DFT results

Crystal & Space group & Method & Remark & Magnetic moment [μB per formula unit] \\
\hline
IrCu₈Ag₁₆P₇Se₃₂ & P1 & DFT-r2SCAN & - & 0.00 \\
AlCd₂BiCl₄ & I4₁/amd & DFT-r2SCAN & - & 0.00 \\
Ge₂V₂O₅ & P3̄m1 & DFT-HSE06 & another spin order may be lower & 2.39 \\
B20 MnSi & P2₁3 & TPSS & - & 1.00 \\
Al7TiTa16O48 & Fmmm & DFT-r2SCAN & the magnetic order is undecided & 1.00 \\
InPuO₆H₂ & P1̄ & DFT-r2SCAN & - & 0.00 \\
TiInTl₂Cl₆ & R3̄ & vdW-DF & another spin order may be lower & 1.0 \\
Ag₃TaPo₄ & P4̄3m & r2SCAN+rVV10 & - & 0.00 \\
HfPbO₃ & Ima2 & DFT-PBE & - & 0.00 \\
Fe₂V & Immm & DFT-PBEsol & doubtful; another spin order may be lower & 3.19 \\
RhMgCa₂O₆ & R3̄ & v2-sregTM & another spin order may be lower & 2.90 \\
CaZnSn & P63mc & r2SCAN+rVV10 & - & 0.00 \\
V₂TaTiO₅N & P1 & r2SCAN+U & - & 0.00 \\
Co₂Li₁₄O₉ & P3̄ & DFT-r2SCAN & another spin order may be lower & 6.0 \\
Cu₆Pt₉Co₃₁Ge₂ & P3m1 & DFT-r2SCAN & the magnetic order is undecided & 60.10 \\
ScPdBa₂O₆ & Fm3̄m & DFT-r2SCAN & - & 1.0 \\